Simulation summary

Ag2InGaS4 (I-4) | an optimally tuned hybrid (PBE-based) | SR exact-exchange weight from optimal tuning 27.2 % | second central moment of the Wannier function used in the tuning procedure 2.17 Å²